Calculated properties

CeMn(AsO4)2 in I-4m2 / r2SCAN+U / nearest-neighbour As–O distance: 1.68 Å / nearest-neighbour Mn–O distance: 2.27 Å / nearest-neighbour Ce–O distance: 2.28 Å
trigonal SnMgCaF₆ in P312, no. 149 / DFT-r2SCAN / Eg (r2SCAN, no SOC): 4.48 eV
triclinic Ac₂SiO₇C in P1̄, no. 2 / DFT-r2SCAN / per-atom electron population of the occupied Ac(6d) states: 1.0 / centroid of the occupied Ac 6d PDOS (E_VBM = 0): -3.06 eV / per-atom electron population of the occupied Ac(5f) states: 0.4 / centroid of the occupied Ac 5f PDOS (E_VBM = 0): -2.46 eV / per-atom electron population of the occupied Si(3p) states: 0.9 / centroid of the occupied Si 3p PDOS (E_VBM = 0): -3.69 eV
SrCaPd2Sn4 in Amm2 / DFT-r2SCAN / ωp: 4.49 eV / RMS Fermi velocity: 7.60 ×10⁵ m/s / bulk resistivity × electron mean free path: 19.4 ×10⁻¹⁶ Ω m² / ħω_p,min: 4.45 eV / ωp,max: 4.52 eV / ρλ product along the best axis: 17.5 ×10⁻¹⁶ Ω m²
monoclinic AuLa₄Se₂S in P2/m, no. 10 / r2SCAN+rVV10 / Fermi-level DOS including spin-orbit effects: 0.80 per eV per atom
orthorhombic AgPt₅Pd₂ in Pbam, no. 55 / DFT-r2SCAN / volume per atom: 15.4 Å³/atom
orthorhombic Gd₂Ba₃P₄S₁₆ in Pbcn, no. 60 / vdW-DF2 (remark: in its own antiferromagnetic order) / magnetization M: 0.00 Bohr magnetons per atom
KBeAcF6 in P21/m / DFT-r2SCAN / calculated smallest direct band-gap energy Eg,dir: 7.87 eV / calculated band gap with SOC: 7.77 eV
cubic NiCs₂GeBr₆ in Fm3̄m, no. 225 / DFT-HSE06 / largest magnitude of the magnetisation integrated over one Ni-centred atomic sphere: 1.61 μB
cubic RuFe₂Nb in F4̄3m, no. 216 / DFT-r2SCAN / per-atom electron population of the occupied Nb(4d) states: 4.2 / occupied Nb 4d band centre relative to EF: -3.13 eV / per-atom electron population of the occupied Fe(3d) states: 6.7 / occupied Fe 3d band centre relative to EF: -2.78 eV / per-atom electron population of the occupied Ru(4d) states: 7.4 / occupied Ru 4d band centre relative to EF: -3.06 eV
4H-silicon carbide in P6₃mc, no. 186, C–Ga defect pair (C_Si–Ga_Si) / DFT-r2SCAN / trap level Et − Ev (0/1-): 0.22 eV
orthorhombic ScGeNO₂ in Imma, no. 74 / DFT-HSE06 / volume per atom: 10.0 Å³/atom